Simulation summary

scandium fluoride (ScF₃) (P6/mmm) / r2SCAN / ωLO,max 664 cm⁻¹
Cu2InScO4 (P2/m) / PET-OMAD-S (machine-learned potential) / average volume per atom 13 Å³/atom
CoGaRhO₄ (P4₁22) / r2SCAN+U / ΔE_hull 33 meV/atom / mass per unit volume 6.60 g cm⁻³
glassy C-Si-H-N (22 at.% Si, 18 at.% H and 14 at.% N, balance C, mass density 2.382 g cm⁻³) / r2SCAN+rVV10 (remark: a learned potential made the glass; this method failed its lab check; its conductivities tend to be low) / Allen-Feldman thermal conductivity at 600 K 1.31 W/(m·K)